Calculated properties

| Compound | Space group | Functional | Maximum thickness-shear electromechanical coupling coefficient k² [%] | Largest effective e_31 of a substrate-clamped film [C/m²] | Maximum energy harvesting figure of merit [GPa] |
|---|---|---|---|---|---|
| La3Ga3Al2SnO14 | P321 | r²SCAN | 1.5 | 0.60 | 2.0 |
| RbCa(CO3)F | P-62m | r²SCAN | 0.2 | 0.09 | 0.12 |